First-principles data

formula  space group  case  functional  result
orthorhombic ScNaRb2Sb2  Ibam  -  r2SCAN+rVV10  energy above hull 0.0 meV/atom; cohesive energy 2.92 eV/atom; density 3.68 g/cm³; formation energy with spin-orbit coupling -0.822 eV/atom
tetragonal Mn7SiO12  I4_1/acd  -  r2SCAN+U shifted to the HSE06 gap  refractive index at 589 nm (across c) 2.35; refractive index at 589 nm (along c) 2.67
Ba2Sr4Bi3O2  I4/mmm  -  r2SCAN+rVV10  unscreened plasma energy of free electrons 1.81 eV; least unscreened plasma energy over polarisations 0.75 eV; lowest plasmon 1.15 eV; width of clear window above plasmon 1.08 eV; sunlight absorbed by an opaque piece 73 %; daylight through a 10 nm film 76 %
Ag2GeF8  C2/m  -  r2SCAN+rVV10  elastic constant (C46) 5.1 GPa
P4/mmm SrNb4O6(001) on Fm-3m Al(100)  -  -  r2SCAN+rVV10  work of separation 1.15 J/m²; shortest distance across 1.94 Å; contact potential -1.24 eV
monoclinic HfBr2I2  P2/c  neutral Br vacancy, supercell size: 30 atoms  DSH  computed gap between filled and empty levels 2.269 eV; net spin moment of the cell 1 μB; largest spin moment on one atom 0.287 μB
orthorhombic AuCs3Ge4  Pmmn  -  HSE06+SOC  undoped conductivity over relaxation time (a, 600 K) 4.5e-05 ×10¹⁸ per Ω m s; undoped conductivity over relaxation time (a, 900 K) 0.0038 ×10¹⁸ per Ω m s; undoped conductivity over relaxation time (b, 600 K) 1.7e-05 ×10¹⁸ per Ω m s; undoped conductivity over relaxation time (b, 900 K) 0.0014 ×10¹⁸ per Ω m s; undoped conductivity over relaxation time (c, 600 K) 0.00019 ×10¹⁸ per Ω m s; undoped conductivity over relaxation time (c, 900 K) 0.018 ×10¹⁸ per Ω m s
orthorhombic ZrCu2Si  Cmcm  -  r2SCAN  mean Bader charge (Cu) -0.49 e; mean Bader charge (Zr) 1.61 e; mean Bader charge (Si) -0.63 e